DFT results

Within r2SCAN+rVV10 with HSE06 band edges, a S antisite on the As site in anorpiment (arsenious sulfide) (2i, frac. coords. 0.19 0.83 0.16, growth conditions minimizing the defect's E_form) is found to have a ΔE_f(q = +1) with the Fermi energy at the VBM of 0.33 eV, a ΔE_f(q = 0) with the Fermi energy at the VBM of 1.28 eV and a ΔE_f(q = -1) with the Fermi energy at the VBM of 2.46 eV. Substitutional S on the Se site in bismuth diselenide (C2/m, No. 12) (4i, frac. coords. 0.31 0 0.38, growth conditions minimizing the defect's E_form) was studied in r2SCAN+rVV10 with HSE06 band edges, where its ΔE_f(q = 0) with the Fermi energy at the VBM equals 0.03 eV. A native Li interstitial in lithium orthothioborate (Pnma, No. 62) (at the defect's most favorable μ limit) was studied in r2SCAN with HSE06 band edges (remark: further charges may be stable), where its ΔE_f(q = +1) with the Fermi energy at the VBM equals -1.09 eV and its ΔE_f(q = -1) with the Fermi energy at the VBM equals 5.88 eV. An interstitial H atom in olivine-type GeMg2Se4 (at the defect's most favorable μ limit) was studied in r2SCAN with HSE06 band edges, where its ΔE_f(q = +1) with the Fermi energy at the VBM equals 0.24 eV, its ΔE_f(q = 0) with the Fermi energy at the VBM equals 2.21 eV and its ΔE_f(q = -1) with the Fermi energy at the VBM equals 3.71 eV. Within r2SCAN with HSE06 band edges, an interstitial H atom in GeO8Ti3 (C222, No. 21) (at the defect's most favorable μ limit) (remark: further charges may be stable) is found to have a ΔE_f(q = +1) with the Fermi energy at the VBM of -2.38 eV, a ΔE_f(q = 0) with the Fermi energy at the VBM of 1.31 eV and a ΔE_f(q = -1) with the Fermi energy at the VBM of 6.22 eV. Substitutional Mg on the Ga site in Cu2Ga2S3Te (C2, No. 5) (at the defect's most favorable μ limit) was studied in r2SCAN with HSE06 band edges, where its ΔE_f(q = 0) with the Fermi energy at the VBM equals 1.13 eV and its ΔE_f(q = -1) with the Fermi energy at the VBM equals 1.19 eV. Within r2SCAN with HSE06 band edges, substitutional Cl on the O site in O6Sb2W (P-1, No. 2) (2i, frac. coords. 0.31 0.12 0.44, growth conditions minimizing the defect's E_form) (remark: further charges may be stable) is found to have a ΔE_f(q = +1) with the Fermi energy at the VBM of -0.78 eV and a ΔE_f(q = 0) with the Fermi energy at the VBM of 1.65 eV. Within r2SCAN with HSE06 band edges, a P antisite on the As site in AsGe2Hg2P3 (C2, No. 5) (at the defect's most favorable μ limit) (remark: Its formation energy is below zero at every Fermi level, so either the crystal takes up this defect in bulk, or a competing phase that would limit it isn't listed) is found to have a ΔE_f(q = 0) with the Fermi energy at the VBM of -0.11 eV. Within r2SCAN with HSE06 band edges, Si on Ga's site in ZnGa2SiAs4 (I-42m) (in the growth that favours it most) is found to have a ΔE_f(q = +1) with the Fermi energy at the VBM of -0.33 eV, a ΔE_f(q = 0) with the Fermi energy at the VBM of 1.34 eV and a ΔE_f(q = -1) with the Fermi energy at the VBM of 3.17 eV. Substitutional F on the Te site in Au3NbTe4 (P-43m, No. 215) (at the defect's most favorable μ limit) was studied in r2SCAN+rVV10 with HSE06 band edges, where its ΔE_f(q = +1) with the Fermi energy at the VBM equals 1.60 eV, its ΔE_f(q = 0) with the Fermi energy at the VBM equals 2.52 eV and its ΔE_f(q = -1) with the Fermi energy at the VBM equals 3.63 eV. Within r2SCAN+rVV10 with HSE06 band edges, an interstitial H atom in Bi2CaMg2 (P-3m1, No. 164) (at the defect's most favorable μ limit) (remark: further charges may be stable) is found to have a ΔE_f(q = +1) with the Fermi energy at the VBM of 1.76 eV and a ΔE_f(q = -1) with the Fermi energy at the VBM of 1.95 eV. Si on Al's site in Sr2AlNbO6 (Fm-3m) (in the growth that favours it most) was studied in r2SCAN with HSE06 band edges (remark: further charges may be stable), where its ΔE_f(q = +1) with the Fermi energy at the VBM equals -2.72 eV and its ΔE_f(q = 0) with the Fermi energy at the VBM equals 1.22 eV. Substitutional N on the Se site in Be3Se4Zn (P-43m, No. 215) (at the defect's most favorable μ limit) was studied in r2SCAN with HSE06 band edges, where its ΔE_f(q = 0) with the Fermi energy at the VBM equals 2.82 eV and its ΔE_f(q = -1) with the Fermi energy at the VBM equals 3.01 eV. Within r2SCAN with HSE06 band edges, Tm on Sm's site in CsSm(CO3)2 (C2/c) (in the growth that favours it most) is found to have a ΔE_f(q = +1) with the Fermi energy at the VBM of -0.96 eV. Within r2SCAN+rVV10 with HSE06 band edges, a Sb vacancy in Al2Cs3Sb3 (P21/m, No. 11) (Wyck. 2e, frac. coords 0.68 0.25 0.27, defect's lowest-energy growth limit) (remark: further charges may be stable) is found to have a ΔE_f(q = +3) with the Fermi energy at the VBM of 0.53 eV, a ΔE_f(q = +2) with the Fermi energy at the VBM of 0.55 eV and a ΔE_f(q = +1) with the Fermi energy at the VBM of 0.34 eV. F on O's site in K4(H2P2O7)2·H2O (C2/c) (site 4e at 0 0.5 0.25, in the growth that favours it most) was studied in r2SCAN with HSE06 band edges, where its ΔE_f(q = +1) with the Fermi energy at the VBM equals -2.68 eV and its ΔE_f(q = -1) with the Fermi energy at the VBM equals 6.19 eV. Substitutional O on the Cl site in C8H14ClGaN6S2 (P-1, No. 2) (equilibrated with the crystal's decomposition phases) was studied in r2SCAN+rVV10 with HSE06 band edges, where its ΔE_f(q = 0) with the Fermi energy at the VBM equals 1.87 eV and its ΔE_f(q = -1) with the Fermi energy at the VBM equals 2.58 eV. Ge on B's site in Pb6B10O21 (P-1) (site 2i at 0.44 0.57 0.8, in the growth that favours it most) was studied in r2SCAN with HSE06 band edges, where its ΔE_f(q = 0) with the Fermi energy at the VBM equals 2.29 eV, its ΔE_f(q = -1) with the Fermi energy at the VBM equals 3.71 eV, its ΔE_f(q = -2) with the Fermi energy at the VBM equals 7.83 eV and its ΔE_f(q = -3) with the Fermi energy at the VBM equals 12.16 eV. Sn on In's site in delafossite AgInO2 (R-3m) (in equilibrium with the phases into which the crystal would decompose) was studied in r2SCAN with HSE06 band edges (remark: further charges may be stable), where its ΔE_f(q = +1) with the Fermi energy at the VBM equals -0.86 eV and its ΔE_f(q = 0) with the Fermi energy at the VBM equals 0.69 eV. Substitutional F on the Se site in AgBaSe3Y (Cmcm, No. 63) (Wyckoff position 8f (0, 0.36, 0.05), at the chemical potential limit most favorable to the defect) was studied in r2SCAN+rVV10 with HSE06 band edges, where its ΔE_f(q = +1) with the Fermi energy at the VBM equals 0.92 eV and its ΔE_f(q = -1) with the Fermi energy at the VBM equals 4.60 eV. Within r2SCAN with HSE06 band edges, substitutional Cl on the O site in O8Sr6Ti (Fm-3m, No. 225) (Wyck. 24e, frac. coords 0.2 0 0, defect's lowest-energy growth limit) (remark: further charges may be stable) is found to have a ΔE_f(q = +1) with the Fermi energy at the VBM of -3.62 eV. A Si antisite on the Sc site in BaO10Sc2Si3 (P21/m, No. 11) (at the defect's most favorable μ limit) was studied in r2SCAN with HSE06 band edges (remark: further charges may be stable), where its ΔE_f(q = +1) with the Fermi energy at the VBM equals -1.52 eV, its ΔE_f(q = 0) with the Fermi energy at the VBM equals 3.29 eV and its ΔE_f(q = -1) with the Fermi energy at the VBM equals 7.93 eV. An interstitial H atom in BaMg2P2 (P-3m1, No. 164) (at the defect's most favorable μ limit) was studied in r2SCAN+rVV10 with HSE06 band edges, where its ΔE_f(q = +1) with the Fermi energy at the VBM equals 0.34 eV and its ΔE_f(q = -1) with the Fermi energy at the VBM equals 2.40 eV. A Sn antisite on the S site in stannic sulfide (Fd-3m, No. 227) (at the defect's most favorable μ limit) was studied in r2SCAN with HSE06 band edges (remark: further charges may be stable), where its ΔE_f(q = -2) with the Fermi energy at the VBM equals 6.50 eV. Substitutional Te on the Sb site in NbRuSb half-Heusler (at the defect's most favorable μ limit) was studied in r2SCAN with HSE06 band edges (remark: further charges may be stable), where its ΔE_f(q = +1) with the Fermi energy at the VBM equals -0.75 eV and its ΔE_f(q = 0) with the Fermi energy at the VBM equals 0.26 eV. Substitutional Cl on the S site in 1T-platinum disulphide (P-3m1, No. 164) (at the defect's most favorable μ limit) was studied in r2SCAN+rVV10 with HSE06 band edges, where its ΔE_f(q = +1) with the Fermi energy at the VBM equals 0.79 eV, its ΔE_f(q = 0) with the Fermi energy at the VBM equals 1.56 eV, its ΔE_f(q = -1) with the Fermi energy at the VBM equals 3.11 eV and its ΔE_f(q = -2) with the Fermi energy at the VBM equals 4.66 eV. A La vacancy in La3S6Sb (Cmc21, No. 36) (Wyckoff site 8b, x = 0.19, y = 0.4, z = 0.08, growth conditions minimizing the defect formation energy) was studied in r2SCAN+rVV10 with HSE06 band edges, where its ΔE_f(q = -1) with the Fermi energy at the VBM equals 3.32 eV and its ΔE_f(q = -3) with the Fermi energy at the VBM equals 4.64 eV. Substitutional Sb on the Si site in B12MgSi2 (Pnma, No. 62) (Wyckoff position 4c at (0.42, 0.25, 0.1), growth conditions giving the defect its lowest formation energy) was studied in r2SCAN with HSE06 band edges (remark: further charges may be stable), where its ΔE_f(q = +1) with the Fermi energy at the VBM equals -0.39 eV and its ΔE_f(q = 0) with the Fermi energy at the VBM equals 2.16 eV. Substitutional C on the O site in dimagnesium diborate (P-1, No. 2) (2i, frac. coords. 0.06 0.86 0.3, growth conditions minimizing the defect's E_form) was studied in r2SCAN with HSE06 band edges (remark: further charges may be stable), where its ΔE_f(q = -2) with the Fermi energy at the VBM equals 12.44 eV. Sb vacancy in GeSb4Se7 (P-3m1) (site 2d at 1/3 2/3 0.15, in the growth that favours it most) was studied in r2SCAN+rVV10 with HSE06 band edges, where its ΔE_f(q = 0) with the Fermi energy at the VBM equals 0.03 eV, its ΔE_f(q = -1) with the Fermi energy at the VBM equals 0.03 eV, its ΔE_f(q = -2) with the Fermi energy at the VBM equals 0.03 eV and its ΔE_f(q = -3) with the Fermi energy at the VBM equals 0.04 eV. Within r2SCAN with HSE06 band edges, N on O's site in AlGeO3 (P-31m) (in the growth that favours it most) is found to have a ΔE_f(q = 0) with the Fermi energy at the VBM of 3.10 eV and a ΔE_f(q = -1) with the Fermi energy at the VBM of 5.55 eV. K vacancy in KNb3O8 (Cmcm) (in the growth that favours it most) was studied in r2SCAN with HSE06 band edges (remark: further charges may be stable), where its ΔE_f(q = +1) with the Fermi energy at the VBM equals 2.82 eV, its ΔE_f(q = 0) with the Fermi energy at the VBM equals 2.84 eV and its ΔE_f(q = -1) with the Fermi energy at the VBM equals 3.77 eV.